We ran r²SCAN on tetragonal MgPt5Te [P4/mmm, no. 123] and found that its real part of the dielectric function at 633 nm is -15 and its optical dielectric constant (imaginary part, 633 nm) is 35.

We ran r²SCAN on tetragonal ordered Ni3Sn0.5Ge0.5 [P4/mmm, no. 123] and found that its real part of the dielectric function at 633 nm is -16 and its optical dielectric constant (imaginary part, 633 nm) is 23.